{"formula": "intermetallic TiCo4Pt", "sg": "F-43m", "xc": "WC", "remark": "doubtful", "density of electronic states g(E) within roughly 0.2 eV on either side of the Fermi level [states/eV per atom]": 1.532, "spin polarization around the Fermi energy [%]": -72.98, "largest local spin magnetic moment μ_spin [μ_B]": 1.510}
{"formula": "Pt3In4", "sg": "R-3m", "case": "on the lattice of Rh3In4", "xc": "OFR2", "density of electronic states g(E) within roughly 0.2 eV on either side of the Fermi level [states/eV per atom]": 0.347}
{"formula": "tungsten vanadium boride (WV2B6)", "sg": "P6/mmm", "xc": "MS2", "density of electronic states g(E) within roughly 0.2 eV on either side of the Fermi level [states/eV per atom]": 0.406}
{"formula": "intermetallic Ti2Cr3", "sg": "I4/mmm", "xc": "MS-B86bl", "density of electronic states g(E) within roughly 0.2 eV on either side of the Fermi level [states/eV per atom]": 1.394}
{"formula": "chromium rhodium telluride (CrRh2Te4)", "sg": "C2/m", "xc": "PBEsol", "density of electronic states g(E) within roughly 0.2 eV on either side of the Fermi level [states/eV per atom]": 0.664, "spin polarization around the Fermi energy [%]": 0.69, "largest local spin magnetic moment μ_spin [μ_B]": 2.824}
{"formula": "Hf5Cd", "sg": "P4/mmm", "case": "-1% uniaxial strain along [100]", "xc": "r2SCAN+SOC", "density of electronic states g(E) within roughly 0.2 eV on either side of the Fermi level [states/eV per atom]": 1.067, "strain energy Es [meV per atom]": 0.714, "uniaxial stress σ (positive in tension) [GPa]": -1.149}
{"formula": "ZrNbMo", "sg": "Imma", "xc": "vdW-DF-C09", "density of electronic states g(E) within roughly 0.2 eV on either side of the Fermi level [states/eV per atom]": 1.047}
{"formula": "CaMgIn", "sg": "Pnma", "case": "(001) surface, 8.7 Å film", "xc": "r2SCAN", "density of electronic states g(E) within roughly 0.2 eV on either side of the Fermi level [states/eV per atom]": 0.845}
{"formula": "tungsten carbide (W4C3)", "sg": "R-3m", "xc": "HSE12+SOC", "density of electronic states g(E) within roughly 0.2 eV on either side of the Fermi level [states/eV per atom]": 0.349}
{"formula": "intermetallic HfMoSn", "sg": "I4/mmm", "case": "in the HfNbSn lattice", "xc": "BLYP", "density of electronic states g(E) within roughly 0.2 eV on either side of the Fermi level [states/eV per atom]": 0.755}
{"formula": "hafnium gallium carbide (Hf2GaC)", "sg": "P63/mmc", "xc": "PBEsol", "density of electronic states g(E) within roughly 0.2 eV on either side of the Fermi level [states/eV per atom]": 0.293, "shear modulus (VRH average) [GPa]": 107.7, "Young's modulus (Voigt–Reuss–Hill average) [GPa]": 260.6, "second-order elastic constant C11 [GPa]": 309.6, "second-order elastic constant C12 [GPa]": 78.51, "second-order elastic constant C13 [GPa]": 77.36}
{"formula": "NbSnS3Se", "sg": "P3m1", "xc": "rVV10", "density of electronic states g(E) within roughly 0.2 eV on either side of the Fermi level [states/eV per atom]": 0.417, "shear modulus (VRH average) [GPa]": 24.60, "Young's modulus (Voigt–Reuss–Hill average) [GPa]": 61.55, "second-order elastic constant C11 [GPa]": 126.2, "second-order elastic constant C12 [GPa]": 32.55, "second-order elastic constant C13 [GPa]": 16.24}
{"formula": "HfCo2Ag", "sg": "P4/mmm", "xc": "r2SCAN+rVV10", "density of electronic states g(E) within roughly 0.2 eV on either side of the Fermi level [states/eV per atom]": 0.340, "average electron speed at the Fermi level [10⁵ m/s]": 3.430, "spin polarization around the Fermi energy [%]": -82.92, "largest local spin magnetic moment μ_spin [μ_B]": 0.782}
{"formula": "rock-salt ScP", "sg": "Fm-3m", "xc": "MS2", "density of electronic states g(E) within roughly 0.2 eV on either side of the Fermi level [states/eV per atom]": 0.102}
{"formula": "intermetallic Sc2Au2Cd3", "sg": "R-3m", "case": "(0001) in-plane biaxial strain of -2.4%", "xc": "AM05", "density of electronic states g(E) within roughly 0.2 eV on either side of the Fermi level [states/eV per atom]": 0.494}
{"formula": "intermetallic ScZrRu2", "sg": "P4/mmm", "xc": "OFR2", "density of electronic states g(E) within roughly 0.2 eV on either side of the Fermi level [states/eV per atom]": 0.378, "average electron speed at the Fermi level [10⁵ m/s]": 6.880}